We ran DFT (r2SCAN) on Zr₄WC₅ in R3̄m and found that its energy above the convex hull is 57 meV atom⁻¹, its energy of cohesion is 7.66 eV per atom, its density of states at the Fermi level is 0.24 per eV per atom, its unrenormalised electronic heat capacity coefficient is 5.6 mJ/(mol K²), its crystal density is 8.14 g/cc and its DFT+SOC formation energy is -0.773 eV per atom.
We ran r2SCAN+rVV10 on amorphous Ta₀.₄₈Hf₀.₂₆Al₀.₁₅Nb₀.₁₁O₂.₂₂ (remark: a learned potential made the glass) and found that its S_vib(300 K) is 2.37 k_B per atom and its zero-point energy per atom is 73.1 meV atom⁻¹.